First-principles data

According to DFT-r2SCAN, MgVN2 (space group P2/c) has a shear modulus of elasticity of 151 GPa, a Young's modulus E of 360 GPa, a Poisson coefficient of 0.19, a crystallographic density Dx of 4.56 g/cm³, an incompressibility K of 193 GPa and a universal anisotropy index A^U of 0.14.
According to DFT-r2SCAN, Sc5Ga2Te (space group I4/mcm) has a shear modulus of elasticity of 42.7 GPa, a Young's modulus E of 108 GPa, a Poisson coefficient of 0.26, a crystallographic density Dx of 4.75 g/cm³, an incompressibility K of 75.2 GPa and a universal anisotropy index A^U of 0.57.
According to DFT-r2SCAN, intermetallic Sc7In (space group Fm-3m, No. 225) has a shear modulus of elasticity of 34.1 GPa, a Young's modulus E of 85.6 GPa, a Poisson coefficient of 0.25, a crystallographic density Dx of 3.68 g/cm³, an incompressibility K of 57.9 GPa and a universal anisotropy index A^U of 1.6.
According to DFT-r2SCAN, Ca2CoSi2 (space group C2/m) has a shear modulus of elasticity of 44.1 GPa, a Young's modulus E of 106 GPa, a Poisson coefficient of 0.20, a crystallographic density Dx of 3.26 g/cm³, an incompressibility K of 57.0 GPa and a universal anisotropy index A^U of 0.90.
According to DFT-r2SCAN, intermetallic Ni9RuGa2 (space group P4/mmm, No. 123) has a shear modulus of elasticity of 92.5 GPa, a Young's modulus E of 241 GPa, a Poisson coefficient of 0.30, a crystallographic density Dx of 9.46 g/cm³, an incompressibility K of 205 GPa and a universal anisotropy index A^U of 0.87.
According to DFT-r2SCAN, Cu2SiTe2Se (space group Cmc21) has a shear modulus of elasticity of 29 GPa and a Young's modulus E of 74 GPa.
At the DFT-r2SCAN level, the palladium indium antimonide Pd6In2Sb (space group P-62m, No. 189) shows a shear modulus of elasticity of 32.7 GPa, a Young's modulus E of 90.7 GPa, a Poisson coefficient of 0.39, a crystallographic density Dx of 10.7 g/cm³, an incompressibility K of 124 GPa and a universal anisotropy index A^U of 1.2.
According to DFT-r2SCAN, Mn2AsTe (space group P-6m2) has a shear modulus of elasticity of 22.0 GPa, a Young's modulus E of 59.3 GPa, a Poisson coefficient of 0.35, a crystallographic density Dx of 6.22 g/cm³, an incompressibility K of 64.5 GPa and a universal anisotropy index A^U of 0.00.
At the DFT-r2SCAN level, Mg2RhGa8 (space group P4/mmm) shows a shear modulus of elasticity of 19.9 GPa, a Young's modulus E of 54.6 GPa, a Poisson coefficient of 0.37, a crystallographic density Dx of 6.18 g/cm³, an incompressibility K of 70.6 GPa and a universal anisotropy index A^U of 0.55.
According to DFT-r2SCAN, Hf2ZrSi (space group Cmcm) has a shear modulus of elasticity of 69.0 GPa, a Young's modulus E of 175 GPa, a Poisson coefficient of 0.27, a crystallographic density Dx of 9.75 g/cm³, an incompressibility K of 126 GPa and a universal anisotropy index A^U of 0.20.
According to DFT-r2SCAN, intermetallic Ca4Mg (space group C2/m, No. 12) has a shear modulus of elasticity of 7.5 GPa, a Young's modulus E of 20.0 GPa, a Poisson coefficient of 0.33, a crystallographic density Dx of 1.58 g/cm³, an incompressibility K of 20.2 GPa and a universal anisotropy index A^U of 19.
At the DFT-r2SCAN level, HfPdAu2 (space group Pmmn) shows a shear modulus of elasticity of 53.8 GPa, a Young's modulus E of 146 GPa, a Poisson coefficient of 0.36, a crystallographic density Dx of 16.4 g/cm³, an incompressibility K of 174 GPa and a universal anisotropy index A^U of 0.50.
According to DFT-r2SCAN, intermetallic ScHf2 (space group C2/c, No. 15) has a shear modulus of elasticity of 57.1 GPa, a Young's modulus E of 141 GPa, a Poisson coefficient of 0.24, a crystallographic density Dx of 9.75 g/cm³, an incompressibility K of 90.0 GPa and a universal anisotropy index A^U of 0.01.
At the DFT-r2SCAN level, the niobium molybdenum nitride NbMoN2 (space group P-6m2, No. 187) shows a shear modulus of elasticity of 197 GPa and a Young's modulus E of 497 GPa.
At the DFT-r2SCAN level, the tantalum copper nitride Ta3Cu2N (space group P4132, No. 213) shows a shear modulus of elasticity of 118 GPa and a Young's modulus E of 303 GPa.
According to DFT-r2SCAN, intermetallic Ta4NbMn (space group P4/mmm, No. 123) has a shear modulus of elasticity of 76.0 GPa, a Young's modulus E of 203 GPa, a Poisson coefficient of 0.34, a crystallographic density Dx of 14.4 g/cm³, an incompressibility K of 210 GPa and a universal anisotropy index A^U of 0.05.
At the DFT-r2SCAN level, the strontium neptunium vanadium oxide Sr2NpVO6 (space group P21/c, No. 14) shows a shear modulus of elasticity of 65.1 GPa, a Young's modulus E of 171 GPa, a Poisson coefficient of 0.31, a crystallographic density Dx of 6.86 g/cm³, an incompressibility K of 150 GPa and a universal anisotropy index A^U of 0.05.
At the DFT-r2SCAN level, G-phase Hf6Ni16Ge7 shows a shear modulus of elasticity of 96.1 GPa, a Young's modulus E of 248 GPa, a Poisson coefficient of 0.29, a crystallographic density Dx of 11 g/cm³, an incompressibility K of 199 GPa and a universal anisotropy index A^U of 0.00.
According to DFT-r2SCAN, ordered Sc0.125Al0.875N (space group Cm, No. 8) has a shear modulus of elasticity of 109 GPa, a Young's modulus E of 276 GPa, a Poisson coefficient of 0.27, a crystallographic density Dx of 3.30 g/cm³, an incompressibility K of 198 GPa and a universal anisotropy index A^U of 0.02.
At the r²SCAN+U level, Li4Ni3Pd3Nb2O16 (space group P1, No. 1) shows a shear modulus of elasticity of 54 GPa and a Young's modulus E of 140 GPa.
According to DFT-r2SCAN, Ba3RuO6 (space group P21/c) has a shear modulus of elasticity of 19 GPa and a Young's modulus E of 54 GPa.
According to DFT-r2SCAN, PtF2 (space group P21/c) has a shear modulus of elasticity of 16 GPa and a Young's modulus E of 43 GPa.
According to DFT-r2SCAN, ThPt2 (space group I4/mmm) has a shear modulus of elasticity of 66 GPa and a Young's modulus E of 175 GPa.
According to DFT-r2SCAN, ordered Zr0.5Ti0.5Si (space group Pmc21, No. 26) has a shear modulus of elasticity of 98 GPa and a Young's modulus E of 241 GPa.
At the DFT-r2SCAN level, the molybdenum iron carbide Mo3Fe2C (space group P4132, No. 213) shows a shear modulus of elasticity of 82 GPa and a Young's modulus E of 222 GPa.
According to DFT-r2SCAN, intermetallic MgCu4In (space group F-43m, No. 216) has a shear modulus of elasticity of 37.8 GPa, a Young's modulus E of 102 GPa, a Poisson coefficient of 0.35, a crystallographic density Dx of 7.66 g/cm³, an incompressibility K of 114 GPa and a universal anisotropy index A^U of 0.33.
At the r²SCAN+rVV10 level, C10H20CdN10O10 (space group P-1, No. 2) shows a shear modulus of elasticity of 7.4 GPa, a Young's modulus E of 20.2 GPa, a Poisson coefficient of 0.37, a crystallographic density Dx of 1.97 g/cm³, an incompressibility K of 20.9 GPa and a universal anisotropy index A^U of 9.3.
According to r²SCAN+U, the potassium vanadium oxide K2V3O8 (space group P4bm, No. 100) has a shear modulus of elasticity of 19.1 GPa, a Young's modulus E of 49.7 GPa, a Poisson coefficient of 0.30, a crystallographic density Dx of 2.87 g/cm³, an incompressibility K of 29.9 GPa and a universal anisotropy index A^U of 3.8.
According to DFT-r2SCAN, Sr3Ga2V3O12 (space group Ia-3d) has a shear modulus of elasticity of 62 GPa and a Young's modulus E of 161 GPa.
At the DFT-r2SCAN level, intermetallic HoIn3 (space group Pm-3m, No. 221) shows a shear modulus of elasticity of 27.1 GPa, a Young's modulus E of 71.1 GPa, a Poisson coefficient of 0.31, a crystallographic density Dx of 8.75 g/cm³, an incompressibility K of 62.5 GPa and a universal anisotropy index A^U of 0.02.
At the DFT-r2SCAN level, the thorium silicide Th5Si4 (space group P41212, No. 92) shows a shear modulus of elasticity of 38 GPa and a Young's modulus E of 101 GPa.
At the r²SCAN+rVV10 level, the yttrium copper telluride YCuTe2 (space group P3m1, No. 156) shows a shear modulus of elasticity of 26.7 GPa, a Young's modulus E of 69.3 GPa, a Poisson coefficient of 0.30, a crystallographic density Dx of 6.10 g/cm³, an incompressibility K of 57.2 GPa and a universal anisotropy index A^U of 0.56.